r2SCAN meta-GGA gives CaMg₂In₅ (space group I4/mmm, no. 139) a mean atomic volume of 24.3 A^3/atom.
r2SCAN meta-GGA predicts that CaIrPN (space group P4/nmm, no. 129) has an unscreened free-carrier plasma energy ħω_p of 3.16 eV, a lowest unscreened intraband plasma energy over electric-field directions of 2.28 eV, an energy of the lowest plasmon mode of 1.05 eV, an interband threshold energy Eib of 1.24 eV, a transparency window width above the plasmon energy of 0.19 eV and a total solar absorptance of an opaque surface of 69 %.
HSE06 hybrid DFT predicts that YMnInTe₃ (space group Cmcm, no. 63) has a calculated Eg (direct) of 1.56 eV and a calculated E_gap with SO coupling of 1.41 eV.
r2SCAN meta-GGA predicts that PtZnBi (space group F4̄3m, no. 216) has an absorptive part of the interband relative permittivity at 0.5 eV of 64, an absorptive part of the interband relative permittivity at 0.75 eV of 25, an absorptive part of the interband relative permittivity at 1 eV of 13, an absorptive part of the interband relative permittivity at 1.25 eV of 10, an absorptive part of the interband relative permittivity at 1.5 eV of 13 and an absorptive part of the interband relative permittivity at 2 eV of 18.
HSE06 hybrid DFT predicts that Al on Ti's site in karrooite (MgTi2O5) (space group Cmcm) has an ε(2+/+) − Ev of 0.75 eV, an Ec − ε(2+/+) of 3.74 eV, an ε(+/−) − Ev of 1.42 eV and an Ec − ε(+/−) of 3.06 eV.
PBE0 predicts that hafnium-site tin complexed with hafnium-site indium in monoclinic HfO₂ (remark: the host may rearrange around In_Hf–Sn_Hf(+1); the host may rearrange around In_Hf(+1)) has a pair binding energy (positive = bound) for In_Hf⁺ + Sn_Hf⁰ → (In_Hf-Sn_Hf)⁺ of 0.03 eV.
a dielectric-dependent hybrid + spin-orbit coupling gives the interface of AgTa₀.₇₅Nb₀.₂₅O₃ with YScO₃, strained to AgTa₀.₇₅Nb₀.₂₅O₃ (001) a valence band offset Ev(AgTa₀.₇₅Nb₀.₂₅O₃) − Ev(YScO₃) of 0.726 eV, a calculated bandgap of AgTa₀.₇₅Nb₀.₂₅O₃ of 2.903 eV and a calculated bandgap of YScO₃ of 6.766 eV.
r2SCAN meta-GGA predicts that CuAgZn₂ (space group P4/mmm, no. 123) has an average QTAIM charge of Cu of -0.21 e, an average QTAIM charge of Ag of -0.25 e and an average QTAIM charge of Zn of 0.23 e.
derived from AMSET without the carriers' screening of phonons (r²SCAN's bands fitted to HSE06's, with spin-orbit coupling), and from the phonons' Boltzmann equation (r²SCAN) predicts that rock-salt BaTe has a peak p-type ZT at 600 K with the lattice thermal conductivity scaled from 300 K of 0.0784.
r2SCAN meta-GGA predicts that Ru₅Ni (space group P6̄m2, no. 187) (+3.6% strain along [11̄00], no Poisson relaxation) has a mean density of states in a window of roughly ±0.2 eV centred on EF of 0.953 states/eV per atom, a strain energy per atom of 26.65 meV atom⁻¹ and a σ_uniaxial (tensile > 0) of 17.29 GPa.
PET-OMAD-S (machine-learned potential) predicts that NaAlS2 (space group P-4m2) has an elastic stiffness c11 of 91.40 GPa, an elastic stiffness c12 of 10.71 GPa, an elastic stiffness c13 of 31.80 GPa, an elastic stiffness c33 of 81.35 GPa and an elastic stiffness c44 of -1.67 GPa.
r²SCAN with HSE06 band edges gives silicon-site phosphorus in β-FeSi₂ (Wyckoff site 16g, x = 0.13, y = 0.23, z = 0.45, growth conditions minimizing the defect's E_form) (remark: further charges may be stable) a formation energy at the VBM for charge state +1 of -0.20 eV and a formation energy at the VBM for charge state 0 of 1.26 eV.
r2SCAN meta-GGA predicts that Ca₂Cu₅Au₅ (space group Pmmm, no. 47) has an unscreened free-carrier plasma energy ħω_p of 5.93 eV, a lowest unscreened intraband plasma energy over electric-field directions of 4.83 eV, a plasmonic quality factor −ε1/ε2 at 633 nm of 0.99, a total solar absorptance of an opaque surface of 30 %, a T_vis of a 10 nm film of 39 % and a hyperbolic bandwidth of 0.00 eV.
r2SCAN meta-GGA predicts that HgAlF₅ (space group Immm, no. 71) has an electron occupation of the 5d subshell per mercury atom of 9.9, an occupied Hg 5d band center relative to the valence band maximum of -3.22 eV, an electron occupation of the 3p subshell per aluminum atom of 0.5, an occupied Al 3p band center relative to the valence band maximum of -3.68 eV, an electron occupation of the 2p subshell per fluorine atom of 5.7 and an occupied F 2p band center relative to the valence band maximum of -2.36 eV.
r2SCAN meta-GGA predicts that cubic AlF₃ has a G of 84.4 GPa and a Young's modulus E of 210 GPa.
AM05 predicts that Fe2P-type Pt2Ge (space group P-62m) has a cell parameter a of 6.744 angstrom and a unit-cell edge length c of 3.452 angstrom. Experiment gives Pt2Ge (P-62m) a = 6.67, c = 3.52 Å (C22).
r²SCAN+rVV10 predicts that RbYCdCl6 (space group P-31c) has an average QTAIM charge of Rb of 0.89 e, an average QTAIM charge of Y of 2.19 e, an average QTAIM charge of Cd of 1.24 e and an average QTAIM charge of Cl of -0.72 e.
WC predicts that HgTe (space group P6₃/mmc, no. 194) (P = 1 GPa) (remark: doubtful) has an average electron speed at the Fermi level of 3.625 10⁵ m/s.
r²SCAN+rVV10 with HSE06 band edges predicts that an Ibam Ba₂ZnAs₂ (110)/I4₁/a CaMoO₄ (112) junction has a valence band offset Ev(Ba₂ZnAs₂) − Ev(CaMoO₄) of 4.40 eV and a conduction band offset Ec(Ba₂ZnAs₂) − Ec(CaMoO₄) of 0.694 eV.
r²SCAN+rVV10 shifted to the HSE06 gap predicts that AcHBrCl (space group R3m) has a static refractive index n(0) of 1.92, a high-frequency dielectric constant of 3.68, a n(589 nm) of 1.96, a static electronic birefringence of 0.087, a Δn at 589 nm of 0.096 and an Abbe number (νd) of 33.
r²SCAN+rVV10 gives Na₂Ti₄O₉ (space group P2₁/m, no. 11) a mean atomic volume of 12.5 A^3/atom.
r²SCAN+rVV10 predicts that Cs₂LiHfSb₂ (space group Ibam, no. 72) has a formation energy relative to the convex hull of 1 meV atom⁻¹, an E_coh of 3.22 eV atom⁻¹, a mass density of 5.37 g/cm^3 and a DFT+SOC formation energy of -0.646 eV atom⁻¹.
r2SCAN meta-GGA gives Ba₂SmMgN₃ (space group C2/m, no. 12) a mean atomic volume of 18.7 A^3/atom.
r²SCAN, from the elastic constants gives SnB₄O₇ (space group Pmn2₁, no. 31) a longitudinal elastic wave velocity of the polycrystalline aggregate of 8.41 km s⁻¹, a S-wave velocity VS of the polycrystalline aggregate of 5.32 km s⁻¹ and an elastic Debye temperature of 852 K.
r²SCAN+rVV10 gives Rb₃VO₂S₂ (space group Fmm2, no. 42) a formation energy relative to the convex hull of 35 meV atom⁻¹, an E_coh of 4.30 eV atom⁻¹ and a mass density of 3.21 g/cm^3.
r2SCAN meta-GGA predicts that PbAuAsO₄ (space group P2/c, no. 13) has a VB1–VB2 splitting of 1.59 eV.
r²SCAN+rVV10 predicts that Cs₂SnAs₂ (space group Ibam, no. 72) (remark: elastically unstable) has a mass density of 4.52 g/cm^3.
PBEsol+SOC gives URh₂Si₂ (space group Fmmm, no. 69) ((110) plane strained biaxially by +0.75%) a mean density of states in a window of roughly ±0.4 eV centred on EF of 1.313 states/eV per atom, a highest spin magnetic moment among all atomic sites of 1.339 Bohr magnetons and a maximum magnitude of the site-projected orbital moment of 2.069 Bohr magnetons. Experimentally, unstrained URh2Si2 (ThCr2Si2 type, I4/mmm) has an ordered moment of 1.95 μB (for U).
r2SCAN meta-GGA predicts that Hf₂Nb₄C₃As₃ (space group C2/c, no. 15) has a density of states at the Fermi energy including spin-orbit interaction of 0.25 per eV per atom.
r2SCAN meta-GGA gives YCu₉Sn₂ (space group P4/mbm, no. 127) a Vzz(Y) of -3.16 ×10²¹ V/m², a η of the EFG at Y of 0.00, a Vzz(Sn) of -7.72 ×10²¹ V/m² and a η of the EFG at Sn of 0.44.
r2SCAN meta-GGA predicts that Zr2AuIn (space group I4/mmm) has a mean atomic volume of 20.6 A^3/atom.
OFR2 gives ordered Al₂Te₀.₅S₂.₅ (space group Imm2, no. 44) a calculated band-gap energy of 2.81 eV.